r2SCAN+U predicts that Rb<sub>2</sub>CdNiF<sub>6</sub> (space group Fm-3m) has a ΔE to next VB (same spin) of 0.30 eV.